DFT results

Sn in place of Si at the interface of PtSi(001) on Si(001), 0.84×10¹⁴ per cm²
functional: r2SCAN
remark: an idealized interface; this method failed its lab check
segregation energy relative to bulk silicon: -0.84 eV
impurity segregation energy (interface minus bulk PtSi): -1.04 eV
transfer energy from bulk Si to bulk PtSi: 0.20 eV

arsenic replacing silicon at the interface between NiSi2(110) and Si(110), 1.59×10¹⁴/cm²
functional: HSE06
remark: a nearly equal site gives another shift; an idealized interface; the same calculation in r2SCAN failed its lab check
segregation energy relative to bulk silicon: -0.61 eV
impurity segregation energy (interface minus bulk NiSi2): -0.76 eV
transfer energy from bulk Si to bulk NiSi2: 0.15 eV
ΔSBH for electrons (doped − undoped): -0.32 eV

zinc occupying the gallium site at the boundary between the InAs layer and the underlying GaSb(001), 1.33×10¹⁴/cm²
functional: r2SCAN
impurity segregation energy (interface minus bulk GaSb): -0.04 eV

F_i at the In0.5Al0.5As/In0.5Ga0.5As(001) heterointerface, 1.44×10¹⁴/cm²
functional: HSE06
impurity segregation energy (interface minus bulk In0.5Ga0.5As): -0.74 eV
impurity segregation energy (interface minus bulk In0.5Al0.5As): -0.05 eV
ΔE for solute transfer (bulk In0.5Ga0.5As → bulk In0.5Al0.5As): -0.68 eV

B substituting for Ge or Si at the Si0.5Ge0.5/Si(110) heterointerface, 1.19×10¹⁴/cm²
functional: HSE06
remark: the alloy is an ordered stand-in
segregation energy relative to bulk silicon: -0.25 eV
impurity segregation energy (interface minus bulk Si0.5Ge0.5): 0.09 eV
transfer energy from bulk Si to bulk Si0.5Ge0.5: -0.34 eV

B in place of Si at the interface of NiSi2(111) on Si(111), type B, 1.95×10¹⁴ per cm²
functional: HSE06
remark: a lone dopant may differ; an idealized interface; the same calculation in r2SCAN failed its lab check
segregation energy relative to bulk silicon: -0.32 eV
impurity segregation energy (interface minus bulk NiSi2): -0.51 eV
transfer energy from bulk Si to bulk NiSi2: 0.20 eV

substitutional C at the SiO2/Si(001) interface, Si site, rough interface model, 1.69×10¹⁴/cm²
functional: r2SCAN
remark: a lone dopant may differ; an idealized interface; this method failed its lab check
segregation energy relative to bulk silicon: -0.84 eV
electron potential energy step due to the dopant, SiO2 side minus Si side: -0.05 eV

Ga in place of Ge or Si at the interface of Ge on Si(110), 1.59×10¹⁴ per cm²
functional: HSE06
segregation energy relative to bulk silicon: -0.52 eV
segregation energy relative to bulk germanium: 0.07 eV
solute energy difference (germanium interior minus silicon interior): -0.59 eV

Cd replacing Al, Ga or In at the interface of In0.5Al0.5As grown on (001) In0.5Ga0.5As, 0.72×10¹⁴/cm²
functional: r2SCAN
impurity segregation energy (interface minus bulk In0.5Ga0.5As): 0.04 eV
impurity segregation energy (interface minus bulk In0.5Al0.5As): -0.14 eV

Fe_Al or Fe_Ga at the AlAs/GaAs(001) interface, 1.56×10¹⁴/cm²
functional: r2SCAN
impurity segregation energy (interface minus bulk GaAs): 0.01 eV
impurity segregation energy (interface minus bulk AlAs): -0.04 eV
ΔE for solute transfer (bulk GaAs → bulk AlAs): 0.05 eV
change in the band discontinuities ΔE_v and ΔE_c (AlAs minus GaAs): 0.04 eV

Sn in place of Ge at the interface of NiGe(212) on Ge(001), 0.78×10¹⁴ per cm²
functional: r2SCAN
remark: the contact is strongly strained; an idealized interface; this method failed its lab check
segregation energy relative to bulk germanium: -0.37 eV
impurity segregation energy (interface minus bulk NiGe): -0.42 eV

Be_Ga or Be_In at the In0.25Ga0.75N/GaN(0001) interface, 2.85×10¹⁴/cm²
functional: HSE06
impurity segregation energy (interface minus bulk GaN): -0.24 eV
impurity segregation energy (interface minus bulk In0.25Ga0.75N): 0.10 eV
ΔE for solute transfer (bulk GaN → bulk In0.25Ga0.75N): -0.35 eV

C in place of Ge or Si at the interface of Si0.5Ge0.5 on Ge(001), 1.55×10¹⁴ per cm²
functional: r2SCAN
remark: the alloy is an ordered stand-in
segregation energy relative to bulk germanium: -0.22 eV
impurity segregation energy (interface minus bulk Si0.5Ge0.5): -0.06 eV
transfer energy from bulk Ge to bulk Si0.5Ge0.5: -0.16 eV
change in the band discontinuities (Si0.5Ge0.5 minus germanium): 0.01 eV

Mo-for-Ni substitution at the NiSi0.5Ge0.5(10-1)/Si0.5Ge0.5(111) interface, 1.88×10¹⁴/cm²
functional: HSE06
remark: an idealized interface; the same calculation in r2SCAN failed its lab check
impurity segregation energy (interface minus bulk NiSi0.5Ge0.5): -0.93 eV
ΔSBH for electrons (doped − undoped): 0.18 eV